WMoZr2Si2 (space group C2/m, monoclinic) was studied in BLYP, where its electronic DOS in a window of about ±0.4 eV centered on the Fermi energy equals 0.536 states/eV per atom. Within optB88-vdW, Ta2VRu5 (space group Pbam) is found to have an electronic DOS in a window of about ±0.4 eV centered on the Fermi energy of 0.567 states/eV per atom. SiS2F5 (space group C2/m, monoclinic) was studied in DFT (LDA), where its electronic DOS in a window of about ±0.4 eV centered on the Fermi energy equals 0.145 states/eV per atom. Hf2Ta2WRu (space group Pmm2) (2 + 2 superlattice) was studied in DFT (r2SCAN), where its electronic DOS in a window of about ±0.4 eV centered on the Fermi energy equals 0.886 states/eV per atom. Within rMS-RPBEl, Sb substituting for Mo in TaMoS3Te (space group P2/m) (1 in 4) is found to have an electronic DOS in a window of about ±0.4 eV centered on the Fermi energy of 0.448 states/eV per atom. Sb6GaP4As3 (space group R3m, rhombohedral) (on the lattice of In6GaP4As3) was studied in DFT (PBEsol), where its electronic DOS in a window of about ±0.4 eV centered on the Fermi energy equals 0.509 states/eV per atom. Within DFT (PBEsol), Al2GaLa2Si3 (space group Pm, monoclinic) is found to have an electronic DOS in a window of about ±0.4 eV centered on the Fermi energy of 0.448 states/eV per atom. Within TPSS, Zr3GeSi (space group Cmmm, orthorhombic) is found to have an electronic DOS in a window of about ±0.4 eV centered on the Fermi energy of 0.723 states/eV per atom.